Calculated properties

Calculations on hexagonal CHfSeTi [P6₃mc] with DFT (r2SCAN) yield an occupation n_5d per Hf atom of 3.0, an occupation n_3d per Ti atom of 2.8, a DOS-weighted average of E − E_F over occupied Ti 3d states of -2.91 eV, an occupation n_2p per C atom of 3.4, a DOS-weighted average of E − E_F over occupied C 2p states of -3.74 eV and an occupation n_4p per Se atom of 4.6.